crystal; symmetry; case; method; remark; result
AlxGa1−xN (x = 0.5625)/AlxGa1−xN (x = 0.4375) on Al0.4375Ga0.5625N(0001); -; -; HSE06 with spin–orbit coupling; -; "electron barrier from the first layer into the second -0.172 eV; theoretical first layer's gap 4.419 eV; theoretical second layer's gap 4.179 eV"
ordered Hf0.5Ti0.5Mo2; F-43m; -; r2SCAN; -; "colour CIELAB (L*) 84; colour CIELAB (a*) -1; colour CIELAB (b*) 3; colour CIELAB (C*) 3"
LaFe2C2; I4/mmm; +4.5% biaxial strain in the (001) plane; PBEsol; -; "density of states within about 0.2 eV of the Fermi level 0.528 states/eV per atom; energy relative to the unstrained cell 41.41 meV/atom; mean in-plane stress, positive in tension 13.27 GPa"
TbScS3; Pnma; -; r2SCAN+rVV10; -; "lattice thermal conductivity along a at 300 K by the Boltzmann equation in r2SCAN 2.60 W/(m K); lattice thermal conductivity along b at 300 K by the Boltzmann equation in r2SCAN 2.36 W/(m K); lattice thermal conductivity along c at 300 K by the Boltzmann equation in r2SCAN 2.21 W/(m K); free path beyond which half of the heat is carried at 300 K by the Boltzmann equation in r2SCAN 14.7 nm; mean lattice thermal conductivity with one isotope of each element at 300 K by the Boltzmann equation in r2SCAN 2.41 W/(m K); share of the heat-carrying phonons' scattering that is by four-phonon collisions at 300 K by the Boltzmann equation in r2SCAN 14.2 %"
(0 0 1) BaMoOF4 surface; Pbcm; terminated by a half-occupied layer of O over F, from the bulk band edges; HSE06; -; surface electron affinity 4.3 eV
SrCu2Si; R-3m; -; r2SCAN; -; bulk modulus 70 GPa
TiSiTe; P4/nmm; -; r2SCAN+rVV10; -; "elastic constant (C11) 200 GPa; elastic constant (C12) 49.8 GPa; elastic constant (C13) 27.8 GPa; elastic constant (C33) 39.3 GPa; elastic constant (C44) 26.6 GPa; elastic constant (C66) 85.0 GPa"
WPd12; Im-3; -; r2SCAN; -; formation energy 0.0 eV/atom
C6H4BCl3N2Se; C2/m; at 4.5 GPa; rVV10; -; lowest optical phonon at the zone centre (negative if imaginary) 71.77 cm⁻¹
R-3m Bi2Se3(0001) on I4/mmm Ba2ZrS4(001); -; -; r2SCAN+rVV10 with HSE06 band edges; -; valence offset (film less substrate) -0.38 eV
RbKPaCl6; P-31c; -; r2SCAN+rVV10; -; formation energy -2.3 eV/atom
Sr2La2Mn4O11; I4/mmm; -; r2SCAN+U; -; volume 12 Å³/atom
monoclinic LaBO3; -; Cl-on-O substitution, site 2e at 0.83 0.25 0.88; HSE06; -; "transition level above valence band (+1/0) 4.59 eV; transition level below conduction band (+1/0) 1.66 eV; transition level above valence band (0/-1) 4.62 eV; transition level below conduction band (0/-1) 1.64 eV"
C22H26N4O4; P-1; -; r2SCAN+rVV10; -; mean electron effective mass 9.30 m_e
Hf6CoGa2; P-62m; -; r2SCAN; -; bulk modulus 127 GPa
Cs2MgAlGe2; P-4m2; -; r2SCAN; -; bulk modulus 14 GPa
K2NdHoTe4; P2/m; -; r2SCAN+rVV10; -; volume 36 Å³/atom
BiMg2O2(PO4); Pnma; -; HSE06; -; "theoretical least direct gap 5.08 eV; theoretical band gap with spin-orbit coupling 4.64 eV; theoretical least direct gap with spin-orbit coupling 4.64 eV"
HfZrO4; P21; interstitial O; r2SCAN with HSE06 band edges; -; "zero phonon line (electron capture at charge 0) 3.14 eV; classical barrier to nonradiative capture (electron capture at charge 0) 0.01 eV"
RbHS; Cmc21; at 3 GPa; PBEsol; -; enthalpy relative to the Cmcm structure -11.81 meV/atom
Y3SbSe2; P-3m1; -; r2SCAN+rVV10; -; resistivity times mean free path along worst axis 24.7 ×10⁻¹⁶ Ω m²
BaSb2F12; P-1; holes; r2SCAN with spin–orbit coupling; The holes are so heavy that they may hop rather than move in bands, which the calculation assumes; highest power factor over relaxation time (300 K) 5.8 ×10¹⁰ W/(m K² s)
ScMgInGa; Pmmm; -; r2SCAN; -; "electrons per atom (filled shells, Ga 4s) 1.3; band centre from the Fermi level (filled shells, Ga 4s) -6.26 eV; electrons per atom (filled shells, Ga 4p) 2.6; band centre from the Fermi level (filled shells, Ga 4p) -2.68 eV"
Rb2AgNbS4; Fddd; Nb on the Ag site, in the growth that favours it most; r2SCAN+rVV10 with HSE06 band edges; -; "formation energy with Fermi level at valence band top (charge +1) 1.22 eV; formation energy with Fermi level at valence band top (charge 0) 2.50 eV; formation energy with Fermi level at valence band top (charge -1) 5.41 eV; formation energy with Fermi level at valence band top (charge -2) 9.44 eV"